Calculated properties

the M-type TaYO4(1 1 0) surface (YO termination above O) was studied in r2SCAN, where its E_SS − E_V (filled surface states) equals 0.10 eV and its scalar surface stress ½ Tr f (positive if tensile) equals 1.5 N/m.

Within r2SCAN, the ZnN6(1 0 0) surface [C2, #5] (N termination above N, N and Zn) is found to have an E_SS − E_V (filled surface states) of 1.33 eV and a scalar surface stress ½ Tr f (positive if tensile) of 0.2 N/m.

Within r2SCAN, the LaP3O9(0 1 0) surface [C222_1, #20] (2 O termination above 2 P) is found to have an E_SS − E_V (filled surface states) of 1.27 eV, an unoccupied surface-state depth (E_c − E_ss) of 0.12 eV and a scalar surface stress ½ Tr f (positive if tensile) of 1.4 N/m.

Within r2SCAN, the MgB2C2(1 1 2) surface [Cmce, #64] (half a plane of B4C2 termination above C) is found to have an E_SS − E_V (filled surface states) of 0.41 eV, an unoccupied surface-state depth (E_c − E_ss) of 0.17 eV and a scalar surface stress ½ Tr f (positive if tensile) of 0.3 N/m.

Within r2SCAN, the (011) surface of K2LiAlP2 [Ibam] (ending in P over K) is found to have an E_SS − E_V (filled surface states) of 0.13 eV, an unoccupied surface-state depth (E_c − E_ss) of 0.28 eV and a scalar surface stress ½ Tr f (positive if tensile) of 0.0 N/m.

Within r2SCAN, the K2Nd(NO3)5·2H2O(1 1 0) surface [Fdd2, #43] (O (out of O3H) termination above O, NO (out of NO2), half a plane of N, O (out of NO2), OH, O2H, K, NO2, O2H (out of O3H) and O2H) (remark: 4f levels left out) is found to have an E_SS − E_V (filled surface states) of 0.41 eV and a scalar surface stress ½ Tr f (positive if tensile) of 0.3 N/m.

Within r2SCAN, the (010) surface of La(SO4)Cl [P21/c] (ending in O (out of SO2) over Cl, SO (out of SO2), O, O, La, La, O, O and SO2) is found to have an E_SS − E_V (filled surface states) of 0.72 eV, an unoccupied surface-state depth (E_c − E_ss) of 0.14 eV and a scalar surface stress ½ Tr f (positive if tensile) of 1.2 N/m.

the Cd2Cu2Ba2S5(1 0 0) surface [C2/m, #12] (Ba termination above S) was studied in r2SCAN, where its E_SS − E_V (filled surface states) equals 0.15 eV and its scalar surface stress ½ Tr f (positive if tensile) equals 0.7 N/m.